| Crystal | Symmetry | Case | experimental value | Functional | Remark | Highest zone-center phonon frequency [cm-1] |
|---|---|---|---|---|---|---|
| La3CuTiS7 | P6_3, hexagonal | - | - | PBEsol | without LO-TO splitting | 452 |
| Cu2O(SO4) | C2/m | - | - | r²SCAN | without LO-TO splitting | 1184 |
| MgAgGaTe3 | Cm | - | - | PBEsol | without LO-TO splitting | 259 |
| Cs2SnCl2I2 | I4/mmm | +0.8% biaxial strain in the (100) plane | - | PET-OMAD-S+D3(BJ) (machine-learned potential) | without LO-TO splitting | 118 |
| α-Ba2P2O7 | - | - | - | r²SCAN | without LO-TO splitting | 1159 |
| Hg4SSe2Te | P2/m, monoclinic | - | - | r²SCAN | without LO-TO splitting | 170 |
| Cu2GeSe3 | Cc, monoclinic | - | - | r²SCAN | without LO-TO splitting | 273 |
| ScIn3S6 | R3, rhombohedral | - | - | r²SCAN | without LO-TO splitting | 337 |
| KNaSnF6 | Pna2_1, orthorhombic | - | - | r²SCAN | without LO-TO splitting | 588 |
| InBF4 | I-42m, tetragonal | - | - | PET-MAD-S 1.6 (machine-learned potential) | without LO-TO splitting | 1012 |
| Zr6SiAs2 | P-62m | - | - | PET-OMAD-S (machine-learned potential) | without LO-TO splitting | 427 |
| Rb2HfBrI5 | I4mm, tetragonal | - | - | PET-MAD-S 1.6 (machine-learned potential) | without LO-TO splitting | 195 |
| Th6Mg23 | Fm-3m, cubic | - | - | r²SCAN | without LO-TO splitting | 322 |
| Ba3CrN3 | Cmcm, orthorhombic | - | - | MACE-MPA-0 (machine-learned potential) | without LO-TO splitting | 731 |
| PtAl7 | C2/m, monoclinic | - | - | EAM (force field) | without LO-TO splitting | 329 |
| Ba3In2P4 | Pnnm, orthorhombic | - | - | r²SCAN+rVV10 | without LO-TO splitting | 314 |
| Mg2CdZnO4 | P-4m2 | +1% uniaxial strain along [001] | - | r²SCAN | without LO-TO splitting | 632 |
| BeZn3O4 | I-42m, tetragonal | - | - | PBEsol | without LO-TO splitting | 671 |
| Ca2Si | Fm-3m | - | - | HSE06 | without LO-TO splitting | 225 |
| Ta2Li | P21/m | - | - | HSE06 | without LO-TO splitting | 387 |
| rock-salt NbC | - | - | zone-centre TO phonon = 17 THz (zone-centre optical mode, TO and LO not distinguished) | LAK | without LO-TO splitting | 502 |
| MgVO3 | Cmcm, orthorhombic | -1% uniaxial strain along [001] | - | HSE06 | without LO-TO splitting | 1020 |
| Rb2LiAgBr2Cl2 | Pmm2 | - | - | PET-OMat-S (machine-learned potential) | without LO-TO splitting | 275 |
| Sn2GeSi2 | R-3m, rhombohedral | -1.6% biaxial strain in the (0001) plane | - | r²SCAN | without LO-TO splitting | 417 |
| WAlO4 | C2/m | - | - | PET-MAD-S 1.6+D3(BJ) (machine-learned potential) | without LO-TO splitting | 898 |
| LaNi2Ga2 | I4/mmm, tetragonal | - | - | PBEsol | without LO-TO splitting | 248 |
| LiTiP2O7 | P2_1, monoclinic | - | - | r²SCAN+U | without LO-TO splitting | 1218 |
| BaSr2CaZn | P4/mmm, tetragonal | - | - | PBEsol | without LO-TO splitting | 196 |
| Sr4GeTeI2 | P2/m, monoclinic | - | - | optB88-vdW | without LO-TO splitting | 162 |
| LaAlCO | R-3m | - | - | PBEsol | without LO-TO splitting | 737 |
| Cr23C6-type Co23B6 | - | - | - | r²SCAN | without LO-TO splitting | 582 |
| CsRb3Te2 | P-4m2, tetragonal | - | - | r²SCAN | without LO-TO splitting | 85 |